First-principles data

r²SCAN with HSE06 band edges run on Ir on GaSb(110) (remark: this method failed a lab check: a barrier's change between two contacts on one III–V crystal; this method failed a lab check: a barrier's change between two nitrides or other such compounds on Si or Ge) finished: Schottky barrier to the conduction band = 0.274 eV, Schottky barrier to the valence band = 0.264 eV
r²SCAN with HSE06 band edges run on RuB2 contact to ZnO(10-10) (remark: this method failed its lab check) finished: Schottky barrier to the conduction band = -0.06 eV, Schottky barrier to the valence band = 2.56 eV
r²SCAN with HSE06 band edges run on V3Pt contact to F-terminated diamond(110) (remark: this method failed its lab check) finished: Schottky barrier to the conduction band = 0.53 eV, Schottky barrier to the valence band = 4.77 eV
r²SCAN+rVV10 with HSE06 band edges run on Hf(0001)–1L InSe interface (remark: the sheet didn't stay whole; this method failed a lab check: a barrier's change between two contacts, against spectra) finished: Schottky barrier to the conduction band = 0.793 eV, Schottky barrier to the valence band = 1.619 eV
r²SCAN with hybrid band edges run on a-Nb2O5/GaAs stack (remark: a learned potential made the glass; this method failed its lab check) finished: electron barrier height = 0.616 eV, hole barrier height = 3.42 eV
r²SCAN+rVV10 with HSE06 band edges run on Fm-3m NdS(100) on Fm-3m NiO(100) (remark: this method failed a lab check: a barrier's change between two metals on one substrate; 4f levels left out) finished: Schottky barrier to the conduction band = 2.41 eV, Schottky barrier to the valence band = 2.22 eV
r²SCAN with HSE06 band edges run on ScPd contact to AlGaAs2(001) (remark: this method failed its lab check) finished: Schottky barrier to the conduction band = 0.66 eV, Schottky barrier to the valence band = 1.07 eV
r²SCAN+rVV10 with HSE06 band edges run on TaB(111) deposited on Ge2As2Te5(0001) (remark: this method failed a lab check: a barrier's change between two metals on one substrate) finished: Schottky barrier to the conduction band = 0.04 eV, Schottky barrier to the valence band = 0.42 eV
r²SCAN+rVV10 with HSE06 band edges run on LaRh(010) deposited on hexagonal MoTe2(0001) (remark: this method failed a lab check: a barrier's change between two metals on one substrate) finished: Schottky barrier to the conduction band = 0.379 eV, Schottky barrier to the valence band = 0.829 eV
r²SCAN with HSE06 band edges run on Hf5Ge3 on Ge(001) finished: Schottky barrier to the conduction band = 0.748 eV, Schottky barrier to the valence band = -0.0952 eV
r²SCAN+rVV10 with HSE06 band edges run on YAg(100) deposited on triclinic HfZrO4(001) [baddeleyite (001)] (remark: this method failed a lab check: a barrier's change between two metals on one substrate) finished: Schottky barrier to the conduction band = 0.74 eV, Schottky barrier to the valence band = 4.63 eV
r²SCAN with HSE06 band edges run on Pd2Ga contact to ZnO(000-1) (remark: this method failed its lab check) finished: Schottky barrier to the conduction band = 0.42 eV, Schottky barrier to the valence band = 2.08 eV
r²SCAN+rVV10 with HSE06 band edges run on Pd2B(010) deposited on rhombohedral BaTiO3(11-20) (remark: this method failed a lab check: a barrier's change between two metals on one substrate) finished: Schottky barrier to the conduction band = 0.23 eV, Schottky barrier to the valence band = 3.44 eV
r²SCAN+rVV10 with HSE06 band edges run on fcc Co(100) deposited on AlP(100) (remark: this method failed a lab check: a barrier's change between two metals on one substrate) finished: Schottky barrier to the conduction band = 1.31 eV, Schottky barrier to the valence band = 0.955 eV
r²SCAN+rVV10 with HSE06 band edges run on HfTe2–1L phosphorene interface (remark: this method failed a lab check: a barrier's change between two contacts, against spectra) finished: Schottky barrier to the conduction band = 0.95 eV, Schottky barrier to the valence band = 0.567 eV
r²SCAN with HSE06 band edges run on YC2 contact to AlGaSb2(001) (remark: this method failed its lab check) finished: Schottky barrier to the conduction band = 0.42 eV, Schottky barrier to the valence band = 0.42 eV